Calculated properties

## pyrite FeS2
LDA results
1/α at 30.4 nm (TDDFT): 50.7 nm
1/α at 58.4 nm (TDDFT): 6.8 nm
reflectivity at 30.4 nm (TDDFT): 0.65 %
reflectivity at 58.4 nm (TDDFT): 34.1 %
absorption length ratio L_abs(30.4 nm)/L_abs(58.4 nm): 7.5